Simulation summary

According to r²SCAN, rhombohedral Y4Ag2AuGa intermetallic [R-3m, no. 166] has a formation energy from the elements of -0.57 eV per atom.
According to r²SCAN+rVV10, monoclinic BaAg2GeSeS3 [Cm, no. 8] has a Vzz(Ge) of 1.66 ×10²¹ V/m², an asymmetry parameter of the electric field gradient at Ge of 0.63, an unsigned quadrupole coupling constant (QCC) of Ge of 7.85 MHz, a maximum germanium nuclear quadrupole resonance (NQR) frequency of 1.27 MHz, a Vzz(Se) of 28.4 ×10²¹ V/m² and an asymmetry parameter of the electric field gradient at Se of 0.65.
According to r²SCAN + SOC, electron transport in orthorhombic potassium sodium gallium phosphide (K2NaGaP2) [Ibam, no. 72] has a peak τ-scaled power factor σS²/τ at room temperature under the constraint abs(S) ≥ 100 μV K⁻¹ of 20 ×10¹⁰ W/(m K² s).
According to r²SCAN, orthorhombic ScCo2Pt intermetallic [Fmmm, no. 69] has a mass density of 10.14 g/cm^3, a signed distance to the hull of all other phases (positive above) of 73 meV atom⁻¹, a cohesive energy per atom of 5.38 eV per atom and a N(EF) of 0.78 per eV per atom.